Crystal  Symmetry  Method  Result
YScS3  Pnma  r²SCAN  C11 182 GPa; C12 57.4 GPa; C13 62.3 GPa; C22 115 GPa; C23 46.2 GPa; C33 120 GPa
Ra3Si6O12N2  P-3  r²SCAN  in-plane (ab) electron effective mass 0.43 m_e; electron effective mass along [001] 0.40 m_e